Within r2SCAN+rVV10, CrRb2Se3 (No. 63) is found to have a Cr–Se nearest-neighbor distance of 2.32 angstrom and a Rb–Se nearest-neighbor distance of 3.40 angstrom.

CsBaO4 (No. 141) was studied in r2SCAN meta-GGA, where its shortest O–O bond length equals 1.38 angstrom, its Ba–O nearest-neighbor distance equals 2.59 angstrom and its Cs–O nearest-neighbor distance equals 3.03 angstrom.

Within r2SCAN+rVV10, NiTe (No. 129) is found to have a Ni–Te nearest-neighbor distance of 2.50 angstrom.

HfCr2S4 (No. 12) was studied in r2SCAN meta-GGA, where its Cr–S nearest-neighbor distance equals 2.40 angstrom and its Hf–S nearest-neighbor distance equals 2.53 angstrom.

Within r2SCAN meta-GGA, MoMgSr2O6 (No. 12) is found to have a Mo–O nearest-neighbor distance of 1.91 angstrom, a Mg–O nearest-neighbor distance of 2.06 angstrom and a Sr–O nearest-neighbor distance of 2.55 angstrom.

SrNa4Br6 (No. 63) was studied in r2SCAN+rVV10, where its Na–Br nearest-neighbor distance equals 2.88 angstrom and its Sr–Br nearest-neighbor distance equals 3.04 angstrom.

Cs2HfSe3 (Cmcm) was studied in r2SCAN+rVV10, where its Hf–Se nearest-neighbor distance equals 2.47 angstrom and its Cs–Se nearest-neighbor distance equals 3.59 angstrom.

Within r2SCAN meta-GGA, NbTi2Ge (No. 123) is found to have a Ti–Ge nearest-neighbor distance of 2.77 angstrom and a Ti–Nb nearest-neighbor distance of 2.77 angstrom.

Within r2SCAN meta-GGA, RuY3Ge2 (No. 62) is found to have a Ru–Ge nearest-neighbor distance of 2.55 angstrom and an Y–Ru nearest-neighbor distance of 2.81 angstrom.

C12H12N2O5S (No. 2) was studied in r2SCAN+rVV10, where its H–O nearest-neighbor distance equals 0.98 angstrom, its H–N nearest-neighbor distance equals 1.05 angstrom, its C–H nearest-neighbor distance equals 1.08 angstrom, its C–N nearest-neighbor distance equals 1.34 angstrom and its O–S nearest-neighbor distance equals 1.45 angstrom.

Ca3PuHf2N6 (C2/m) was studied in r2SCAN meta-GGA, where its Hf–N nearest-neighbor distance equals 2.22 angstrom, its Pu–N nearest-neighbor distance equals 2.33 angstrom and its Ca–N nearest-neighbor distance equals 2.41 angstrom.

Within r2SCAN meta-GGA, CuLaSrS3 (No. 62) is found to have a Cu–S nearest-neighbor distance of 2.31 angstrom, a La–S nearest-neighbor distance of 2.90 angstrom and a Sr–S nearest-neighbor distance of 3.03 angstrom.

Within r2SCAN meta-GGA, Al2ZnCuLa (No. 44) is found to have a Cu–Al nearest-neighbor distance of 2.44 angstrom, a Cu–Zn nearest-neighbor distance of 2.52 angstrom and a La–Al nearest-neighbor distance of 3.24 angstrom.

Within r2SCAN meta-GGA, SnPd3Ca2Ge4 (No. 115) is found to have a Pd–Ge nearest-neighbor distance of 2.43 angstrom, a Sn–Ge nearest-neighbor distance of 2.72 angstrom and a Ca–Ge nearest-neighbor distance of 3.20 angstrom.

Within r2SCAN+rVV10, HfBiSe (No. 156) is found to have a Hf–Se nearest-neighbor distance of 2.61 angstrom and a Bi–Hf nearest-neighbor distance of 3.10 angstrom.

Within r2SCAN meta-GGA, RbNa2B6O10Br (Pnma) is found to have a B–O nearest-neighbor distance of 1.35 angstrom, a Na–O nearest-neighbor distance of 2.29 angstrom, a Rb–O nearest-neighbor distance of 3.00 angstrom and a Na–Br nearest-neighbor distance of 3.09 angstrom.

K5SbO5 (C2) was studied in r2SCAN meta-GGA, where its Sb–O nearest-neighbor distance equals 1.92 angstrom and its K–O nearest-neighbor distance equals 2.53 angstrom.

Within r2SCAN meta-GGA, V12Ge3P (No. 47) is found to have a shortest V–V bond length of 2.28 angstrom, a V–P nearest-neighbor distance of 2.57 angstrom and a V–Ge nearest-neighbor distance of 2.63 angstrom.

NpSc3Rb3S8 (No. 166) was studied in r2SCAN+rVV10, where its Sc–S nearest-neighbor distance equals 2.61 angstrom, its Np–S nearest-neighbor distance equals 2.69 angstrom and its Rb–S nearest-neighbor distance equals 3.29 angstrom.

Ba3CuTi2O8 (C2/m) was studied in r2SCAN meta-GGA, where its Ti–O nearest-neighbor distance equals 1.77 angstrom, its Cu–O nearest-neighbor distance equals 1.92 angstrom and its Ba–O nearest-neighbor distance equals 2.48 angstrom.

Ru4NiV3 (No. 139) was studied in r2SCAN meta-GGA, where its V–Ru nearest-neighbor distance equals 2.48 angstrom and its Ni–Ru nearest-neighbor distance equals 2.59 angstrom.

Within r2SCAN meta-GGA, Pd4WV (No. 123) is found to have a V–Pd nearest-neighbor distance of 2.68 angstrom and a W–Pd nearest-neighbor distance of 2.74 angstrom.

Within r2SCAN+rVV10, Cs5NpS6 (C2/m) is found to have a Np–S nearest-neighbor distance of 2.50 angstrom and a Cs–S nearest-neighbor distance of 3.37 angstrom.

Within r2SCAN+rVV10, SnSc4Te4 (No. 12) is found to have a Sc–Sn nearest-neighbor distance of 2.89 angstrom and a Sc–Te nearest-neighbor distance of 2.90 angstrom.